Computed values

NaSn2As2 (R-3m) by GGA-PBEsol → clean-limit coherence length 221 nm, λ⟨ω²⟩ 60 meV², Fermi-surface variation of the superconducting energy gap Δ 29 %, λL (clean limit) 90 nm, logarithmically averaged phonon energy ħω_log 5.8 meV
cubic Li-Pb compound Li₃Pb (Fm-3m) by GGA-PBEsol → clean-limit coherence length 1638 nm, λ⟨ω²⟩ 249 meV², λL (clean limit) 41 nm, logarithmically averaged phonon energy ħω_log 11.9 meV